First-principles data

When Y2NiAu3 in Pmm2, No. 25 is calculated with r2SCAN, the energy above hull (E_hull) is 114 meV per atom, the cohesive energy is 4.55 eV/atom, the D(EF) is 0.64 per eV per atom, the band-structure Sommerfeld coefficient γ_band is 9.06 mJ/(mol K²), the ρ is 10.99 g/cm^3 and the ΔEf with SOC is -0.710 eV/atom.

We ran r²SCAN+rVV10 on amorphous SiO2–Al2O3–B2O3–ZrO2 (74.1 mol% SiO2, 9.4 mol% Al2O3, 8.2 mol% B2O3, 8.2 mol% ZrO2) (remark: a learned potential made the glass) and found that its vibrational contribution to the entropy at 300 K is 1.77 k_B per atom and its E_ZPE is 103 meV per atom.

When Cu6TiNbTe8 in P-4m2, No. 115 is calculated with r²SCAN+rVV10, the energy above hull (E_hull) is 8 meV per atom, the cohesive energy is 3.88 eV/atom, the D(EF) is 0.63 per eV per atom, the band-structure Sommerfeld coefficient γ_band is 23.8 mJ/(mol K²), the ρ is 6.28 g/cm^3 and the ΔEf with SOC is -0.341 eV/atom.

When Ti2V2Al3 in Cmmm, No. 65 is calculated with r2SCAN, the energy above hull (E_hull) is 62 meV per atom, the cohesive energy is 4.54 eV/atom, the D(EF) is 0.79 per eV per atom, the band-structure Sommerfeld coefficient γ_band is 13.02 mJ/(mol K²) and the ρ is 4.39 g/cm^3.

When AuAlSe2 in P42/m is calculated with PBEsol, the Cp at 300 K is 92.72 J/(mol K), the entropy (298.15 K) is 162.72 J/(mol K), the n_avg (long-wavelength limit, mean over directions) is 2.433 and the double refraction (ne − no) is 0.087.

When LaPO4 in Cmcm is calculated with r2SCAN, the lattice vibrational entropy at 50 K is 8.4 J/(mol K), the lattice vibrational entropy at 100 K is 31.8 J/(mol K), the lattice vibrational entropy at 200 K is 76.8 J/(mol K), the lattice vibrational entropy at 298 K is 114.0 J/(mol K), the lattice vibrational entropy at 600 K is 196.2 J/(mol K) and the lattice vibrational entropy at 1000 K is 266.4 J/(mol K). Measurements on LaPO4 (monazite, P21/c) find a standard entropy of 108.7 J/(mol K) (298 K).

We ran r2SCAN on La2Ni3Zn in Fmmm, No. 69 and found that its energy above hull (E_hull) is 49 meV per atom, its cohesive energy is 4.16 eV/atom, its D(EF) is 0.95 per eV per atom, its band-structure Sommerfeld coefficient γ_band is 13.50 mJ/(mol K²) and its ρ is 7.19 g/cm^3.

We ran r2SCAN on rhombohedral scandium(III) fluoride (ScF3) in R-3c, No. 167 and found that its lattice vibrational entropy at 50 K is 8.4 J/(mol K), its lattice vibrational entropy at 100 K is 29.2 J/(mol K), its lattice vibrational entropy at 200 K is 69.2 J/(mol K), its lattice vibrational entropy at 298 K is 100.0 J/(mol K), its lattice vibrational entropy at 600 K is 163.2 J/(mol K) and its lattice vibrational entropy at 1000 K is 212.4 J/(mol K). In the lab, ScF3 (Pm-3m) shows a standard entropy of 92 J/(mol K) (298 K).

We ran harmonic phonons (r²SCAN+U, with PBEsol+U's Born charges) on MnVO3-II and found that its ω_upper/ω_lower of the lowest-lying phonon gap (r2SCAN+U, 1 if none) is 1.1, its r2SCAN+U ZPE is 64.1 meV per atom, its r2SCAN+U vibrational entropy S_vib at 298 K is 94.5 J/(mol K) and its r2SCAN+U harmonic constant-volume heat capacity at 298 K is 97.5 J/(mol K).

We ran r2SCAN on CaRhPt2B in P4/mmm, No. 123 and found that its energy above hull (E_hull) is 90 meV per atom, its cohesive energy is 5.72 eV/atom, its D(EF) is 0.09 per eV per atom, its band-structure Sommerfeld coefficient γ_band is 1.10 mJ/(mol K²), its ρ is 11.94 g/cm^3 and its ΔEf with SOC is -0.670 eV/atom.

We ran r2SCAN on Dy3Ni6Ga2 in Im-3m, No. 229 and found that its isochoric heat capacity CV at T = 50 K is 88 J/(mol K), its isochoric heat capacity CV at T = 100 K is 188 J/(mol K), its isochoric heat capacity CV at T = 200 K is 248 J/(mol K), its isochoric heat capacity CV at T = 298 K is 262 J/(mol K), its isochoric heat capacity CV at T = 600 K is 271 J/(mol K) and its isochoric heat capacity CV at T = 1000 K is 273 J/(mol K).

When Mg2Ni3Ir in P63/mmc, No. 194 is calculated with r2SCAN, the energy above hull (E_hull) is 0.0 meV per atom, the cohesive energy is 4.35 eV/atom, the D(EF) is 0.47 per eV per atom, the band-structure Sommerfeld coefficient γ_band is 6.60 mJ/(mol K²), the ρ is 8.52 g/cm^3 and the ΔEf with SOC is -0.261 eV/atom.